Electron transport in H1 Rb1 S1 in P2₁/m, monoclinic was studied in r2SCAN with spin–orbit coupling, where its peak relaxation-time-normalized power factor at 300 K with S at least 100 μV K⁻¹ in absolute value equals 2.6 ×10¹⁰ W/(m K² s) and its peak relaxation-time-normalized power factor at 600 K with S at least 100 μV K⁻¹ in absolute value equals 7.4 ×10¹⁰ W/(m K² s).

Electron transport in Ag1 F6 Sb1 in Ia3̄, cubic was studied in HSE06 with spin–orbit coupling, where its peak relaxation-time-normalized power factor at 900 K with S at least 100 μV K⁻¹ in absolute value equals 16 ×10¹⁰ W/(m K² s).

Electrons in Sr2CaO3 in P-3m1 was studied in r2SCAN with spin–orbit coupling, where its maximum PF/τ at 300 K equals 11 ×10¹⁰ W/(m K² s), its maximum PF/τ at 600 K equals 30 ×10¹⁰ W/(m K² s) and its maximum PF/τ at 900 K equals 54 ×10¹⁰ W/(m K² s).

Electron transport in As1 Pd1 Y1 in Pnma, orthorhombic was studied in r2SCAN with spin–orbit coupling (remark: The undoped crystal's own electrons and holes change the coefficient by 10 μV/K or more up to 10¹⁹ per cm³ at 300 K, up to 10²⁰ at 600 K and up to 10²⁰ at 900 K, and the second set's often at heavier doping and lower temperature too. Those values hang on the gap, and on giving electrons and holes the same relaxation time. r2SCAN can close a real gap. HSE06 gives these bands a gap of 0.02 eV), where its peak relaxation-time-normalized power factor at 300 K with S at least 100 μV K⁻¹ in absolute value equals 18 ×10¹⁰ W/(m K² s).

Positive charge carriers (holes) in Ba3 O7 Ti2 in I4/mmm, tetragonal was studied in r2SCAN with spin–orbit coupling, where its maximum PF/τ at 300 K equals 30 ×10¹⁰ W/(m K² s), its maximum PF/τ at 600 K equals 43 ×10¹⁰ W/(m K² s) and its maximum PF/τ at 900 K equals 52 ×10¹⁰ W/(m K² s).

Within r2SCAN with spin–orbit coupling, electron transport in B2 Cu2 S3 Se1 in C2, monoclinic is found to have a peak relaxation-time-normalized power factor at 300 K with S at least 100 μV K⁻¹ in absolute value of 4.1 ×10¹⁰ W/(m K² s) and a peak relaxation-time-normalized power factor at 600 K with S at least 100 μV K⁻¹ in absolute value of 23 ×10¹⁰ W/(m K² s).

Within r2SCAN with spin–orbit coupling, electrons in CaMgP2Se6 in R3 is found to have a maximum PF/τ at 300 K of 17 ×10¹⁰ W/(m K² s), a maximum PF/τ at 600 K of 31 ×10¹⁰ W/(m K² s) and a maximum PF/τ at 900 K of 42 ×10¹⁰ W/(m K² s).

Within HSE06 with spin–orbit coupling, electrons in Ag3NSeO3 in R3c is found to have a maximum PF/τ at 300 K of 2.8 ×10¹⁰ W/(m K² s), a maximum PF/τ at 600 K of 7.6 ×10¹⁰ W/(m K² s) and a maximum PF/τ at 900 K of 14 ×10¹⁰ W/(m K² s).